Computed values

## C4H8Li2O8 (P-1), holes
HSE06 with spin–orbit coupling results
highest power factor over relaxation time (300 K): 20 ×10¹⁰ W/(m K² s)
highest power factor over relaxation time (600 K): 19 ×10¹⁰ W/(m K² s)

## P4/nmm LaOF(100) on I-42d CuInSe2(110)
r2SCAN+rVV10 with HSE06 band edges results
valence offset (film less substrate): -2.70 eV
conduction offset (film less substrate): 2.95 eV

## ZnTa4S8 (F-43m)
r2SCAN results
cohesive energy with spin-orbit coupling: 5.40 eV/atom

## BiAs3S6 (P21/m, monoclinic), CB electrons
HSE06 with spin–orbit coupling results
Seebeck coefficient at 900 K (doping 1e+18 per cm³): -608 μV/K
Seebeck coefficient at 900 K (doping 1e+19 per cm³): -415 μV/K
Seebeck coefficient at 900 K (doping 1e+20 per cm³): -222 μV/K
Seebeck coefficient at 900 K (doping 1e+21 per cm³): -77 μV/K

## Ti8RhCu3 (P4/mmm)
r2SCAN results
electrons per atom (filled shells, Ti 3d): 2.9
band centre from the Fermi level (filled shells, Ti 3d): -1.48 eV
electrons per atom (filled shells, Rh 4d): 8.3
band centre from the Fermi level (filled shells, Rh 4d): -3.50 eV
electrons per atom (filled shells, Cu 3d): 9.7
band centre from the Fermi level (filled shells, Cu 3d): -3.52 eV

## Ra2Sc2O5 (Pbam, orthorhombic)
r2SCAN shifted to the HSE06 gap results
refractive index at long wavelengths: 1.99
electronic permittivity: 3.94
refractive index at 589 nm: 2.03
birefringence at long wavelengths: 0.016
birefringence at 589 nm: 0.018
Abbe number: 35

## CsTaCl6 (C2/c)
r2SCAN+rVV10 results
mean Bader basin volume (Cs): 35.8 Å³
mean Bader basin volume (Ta): 10.7 Å³
mean Bader basin volume (Cl): 29.8 Å³

## Eu2GaO3F (P4/nmm, tetragonal)
r2SCAN results
colour CIELAB (L*): 47
colour CIELAB (a*): 2
colour CIELAB (b*): 14
colour CIELAB (C*): 14

## LaCrO4 (I41/amd, tetragonal)
r2SCAN+U results
Neel temperature: 22 K
mean field temperature: 32 K
Curie Weiss temperature: -39 K
magnon bandwidth: 16 meV
fastest magnon speed: 6.7 km/s

## LiPd2Ni9 (P-3m1, trigonal), at the lattice parameters of LiPd2Cu9
PBEsol results
lowest optical phonon at the zone centre (negative if imaginary): 95.97 cm⁻¹

## sulphotsumoite (Bi3Te2S), (0001) surface, outermost layer S, subsurface Bi
r2SCAN+rVV10 results
outer atoms move out from slab middle (S): 0.00 Å

## La3Si6N11 (P4bm, tetragonal), (111) surface, outermost layer La, subsurface 2 N, from the bulk band edges
r2SCAN results
surface electron affinity: 0.29 eV

## ordered RbSe0.5S1.5 (C2/c, monoclinic)
r2SCAN+rVV10 shifted to the HSE06 gap results
refractive index at long wavelengths: 2.56
electronic permittivity: 6.54
birefringence at long wavelengths: 1.234
birefringence at 589 nm: 0.678
onset of direct absorption at 1 per μm: 1.84 eV
calculated onset above band gap: 0.09 eV

## PdTe2Se4 (Cmmm, orthorhombic)
r2SCAN+rVV10 results
width of hyperbolic range: 0.00 eV
mean interband ε2 from 800 to 2500 nm: 75

## KAuO2 (Pmmm, orthorhombic), (001) surface, outermost layer a half-occupied layer of K, subsurface O
r2SCAN results
tensile surface stress averaged over directions: -0.1 N/m

## SrHg4F10 (I4/m, tetragonal)
r2SCAN results
mean electron effective mass: 0.40 electron masses

## AgCuFeO4 (C2/m, monoclinic)
r2SCAN+U results
elastic constant (C46): 12.1 GPa

## CdC10N2H8Br2 (Cmmm, orthorhombic)
r2SCAN+rVV10 shifted to the HSE06 gap results
refractive index at long wavelengths: 1.86
electronic permittivity: 3.47
refractive index at 589 nm: 1.92
birefringence at long wavelengths: 0.345
birefringence at 589 nm: 0.407
Abbe number: 18

## Nb4InC2Bi (P-6m2)
r2SCAN results
interband ε2 (3 eV): 17
interband ε2 (5 eV): 12

## HgCrO4 (Cmcm, orthorhombic), p-type carriers
r2SCAN with spin–orbit coupling results
Seebeck coefficient at 300 K (doping 1e+18 per cm³): 581 μV/K
Seebeck coefficient at 300 K (doping 1e+19 per cm³): 385 μV/K
Seebeck coefficient at 300 K (doping 1e+20 per cm³): 211 μV/K
Seebeck coefficient at 300 K (doping 1e+21 per cm³): 110 μV/K

## CrAs (P63/mmc), (0001) surface, ending in As over Cr and, on the other side, ending in Cr over As
r2SCAN results
mean surface energy: 1.71 J/m²
mean tensile surface stress averaged over directions: -0.1 N/m

## CsCl-type CuBe
r2SCAN+rVV10 results
plasma frequency along a: 9.75 eV
plasma frequency along b: 9.75 eV
plasma frequency along c: 9.75 eV
highest plasma frequency of any direction: 9.75 eV

## TiPtS2Se2 (P-3m1), at 6 GPa
HSE06+D3(BJ) results
remark: without LO-TO splitting
highest zone-center phonon frequency: 382 cm⁻¹

## SrPdZn6 (P4/mmm, tetragonal)
r2SCAN results
states at the Fermi level: 0.46 per eV per atom